Simulation summary

formula & symmetry & theory & remark & result & experiment \\
\hline
Cs$_{2}$NpO$_{2}$Br$_{4}$ & C2/m & r²SCAN+U & One compound that might be among its lowest competing phases, Cs7Np3O6Br12 (structure by analogy, space group I-43d, with 56 atoms in its primitive cell), went uncalculated, so the energy above the hull may be too low & energy above hull (E$_{hull}$) 28 meV atom⁻¹ & - \\
NbF$_{5}$ & Pnma & r²SCAN+rVV10 & - & energy above hull (E$_{hull}$) 14 meV atom⁻¹; cohesive energy per atom 5.21 eV/atom; mass per unit volume 3.44 g/cm3 & NbF5 (monoclinic, C2/m): density = 3.54 g/cm³ (calculated from X-ray cell) \\
LiLaBiH & P4/nmm & r²SCAN & - & energy above hull (E$_{hull}$) 0.0 meV atom⁻¹; cohesive energy per atom 3.46 eV/atom; mass per unit volume 7.00 g/cm3; heat of formation with spin-orbit effects included -0.911 eV/atom & - \\
SrY2TiN4 & Cmcm & r²SCAN & - & energy above hull (E$_{hull}$) 83 meV atom⁻¹; cohesive energy per atom 5.94 eV/atom; mass per unit volume 5.00 g/cm3 & - \\
LiHP$_{2}$O$_{6}$ & C2/c & r²SCAN & - & energy above hull (E$_{hull}$) 18 meV atom⁻¹; cohesive energy per atom 4.93 eV/atom; mass per unit volume 2.33 g/cm3 & - \\
EuReH$_{9}$ & Cmcm & r²SCAN & - & energy above hull (E$_{hull}$) 0.0 meV atom⁻¹; cohesive energy per atom 3.10 eV/atom; mass per unit volume 5.98 g/cm3; heat of formation with spin-orbit effects included -0.291 eV/atom & - \\
half-Heusler TiPtSn & F$\bar{4}$3m & r²SCAN & - & energy above hull (E$_{hull}$) 0.0 meV atom⁻¹; cohesive energy per atom 5.48 eV/atom; mass per unit volume 10.14 g/cm3; heat of formation with spin-orbit effects included -0.931 eV/atom & - \\
InVSe$_{3}$ & P2$_{1}$/m & r²SCAN & - & energy above hull (E$_{hull}$) 54 meV atom⁻¹; cohesive energy per atom 3.73 eV/atom; mass per unit volume 5.54 g/cm3 & - \\
ThTe$_{2}$Br$_{2}$ & C2/m & r²SCAN+rVV10 & - & energy above hull (E$_{hull}$) 14 meV atom⁻¹; cohesive energy per atom 4.30 eV/atom; mass per unit volume 6.09 g/cm3; heat of formation with spin-orbit effects included -1.427 eV/atom & - \\
Ca3MnBr8 & R-3m & r²SCAN+U+rVV10 & - & energy above hull (E$_{hull}$) 11 meV atom⁻¹; mass per unit volume 3.65 g/cm3 & - \\
Tl$_{2}$CuNbS$_{4}$ & Fddd & r²SCAN+rVV10 & - & energy above hull (E$_{hull}$) 7 meV atom⁻¹; cohesive energy per atom 4.24 eV/atom; mass per unit volume 5.68 g/cm3; heat of formation with spin-orbit effects included -0.706 eV/atom & - \\
Sr$_{2}$ZrTiO$_{6}$ & I4/m & r²SCAN & - & energy above hull (E$_{hull}$) 14 meV atom⁻¹; cohesive energy per atom 6.61 eV/atom; mass per unit volume 5.28 g/cm3 & - \\
LiCrSnCl$_{6}$ & P$\bar{3}$1c & r²SCAN+U & - & energy above hull (E$_{hull}$) 35 meV atom⁻¹; mass per unit volume 3.06 g/cm3; heat of formation with spin-orbit effects included -1.426 eV/atom & - \\
InVF$_{3}$ & C2/m & r²SCAN+U+rVV10 & - & energy above hull (E$_{hull}$) 100 meV atom⁻¹; mass per unit volume 4.46 g/cm3 & - \\
RbScSnCl6 & P312 & r²SCAN+rVV10 & - & energy above hull (E$_{hull}$) 44 meV atom⁻¹; cohesive energy per atom 3.85 eV/atom; mass per unit volume 2.68 g/cm3; heat of formation with spin-orbit effects included -2.024 eV/atom & - \\
TlMnPuBr6 & P-31c & r²SCAN+U+rVV10 & - & energy above hull (E$_{hull}$) 57 meV atom⁻¹; mass per unit volume 5.25 g/cm3; heat of formation with spin-orbit effects included -1.422 eV/atom & - \\
RbInPaCl6 & P-31c & r²SCAN+rVV10 & - & energy above hull (E$_{hull}$) 41 meV atom⁻¹; cohesive energy per atom 4.03 eV/atom; mass per unit volume 3.48 g/cm3; heat of formation with spin-orbit effects included -2.001 eV/atom & - \\
BaSrCu$_{2}$O$_{4}$ & P4/mmm & r²SCAN & - & energy above hull (E$_{hull}$) 36 meV atom⁻¹; cohesive energy per atom 4.74 eV/atom; mass per unit volume 6.13 g/cm3 & - \\
Ca$_{3}$PuO$_{6}$ & R$\bar{3}$ & r²SCAN+U & - & energy above hull (E$_{hull}$) 0.0 meV atom⁻¹; mass per unit volume 5.09 g/cm3 & - \\
15R-ZnS & - & r²SCAN & - & energy above hull (E$_{hull}$) 0.0 meV atom⁻¹; cohesive energy per atom 3.19 eV/atom; mass per unit volume 4.13 g/cm3 & ZnS (phase not stated): cohesive energy = 3.16 eV per atom, density = 4 g/cm³ (powder, typical pigment grade) \\
(C$_{4}$H$_{6}$O$_{4}$)(CH$_{4}$N$_{2}$S)$_{2}$ & P$\bar{1}$ & r²SCAN+rVV10 & - & energy above hull (E$_{hull}$) 149 meV atom⁻¹; cohesive energy per atom 4.28 eV/atom; mass per unit volume 1.51 g/cm3 & - \\
LaBN$_{2}$ & P$\bar{1}$ & r²SCAN & - & energy above hull (E$_{hull}$) 0.0 meV atom⁻¹; cohesive energy per atom 6.49 eV/atom; mass per unit volume 5.78 g/cm3 & - \\
PbCdInCl$_{5}$ & C2/c & r²SCAN+rVV10 & - & energy above hull (E$_{hull}$) 99 meV atom⁻¹; cohesive energy per atom 2.95 eV/atom; mass per unit volume 4.06 g/cm3; heat of formation with spin-orbit effects included -1.202 eV/atom & - \\
Rb2AgRhF6 & Fm-3m & r²SCAN & - & energy above hull (E$_{hull}$) 0.0 meV atom⁻¹; cohesive energy per atom 3.77 eV/atom; mass per unit volume 5.04 g/cm3 & - \\